Computed values

Crystal	Symmetry	Method	Result
Sr4SnN4	P21/c	r2SCAN meta-GGA	volume of the conventional unit cell (36 atoms) 703.4 Å³
CdMg2STe2	C222	HSE06 hybrid DFT	volume of the conventional unit cell 323.0 Å³; number of formula units Z 2
Ag2B2SSe3	P1	r2SCAN meta-GGA	volume of the conventional unit cell 292.0 Å³; number of formula units Z 2
PuPbTl2Cl8	P2/m	r2SCAN+rVV10	volume of the conventional unit cell 371.8 Å³; number of atoms in the cell 12; volume per atom 30.98 Å³
Ta2SiC	P63/mmc	revTPSS	volume of the conventional unit cell 108.6 Å³; number of formula units Z 2
MnIr6Ga5	Immm	r2SCAN meta-GGA	volume of the conventional unit cell 332.4 Å³; number of formula units Z 2; volume per atom 13.85 Å³
Zr2TiSiO8	Cmm2	PBE+U	volume of the conventional unit cell 267.4 Å³; number of atoms in the cell 24; volume per atom 11.14 Å³
Ag2PdTi	P2/m	r2SCAN meta-GGA	volume of the conventional unit cell 262.4 Å³; number of formula units Z 4; volume per atom 16.40 Å³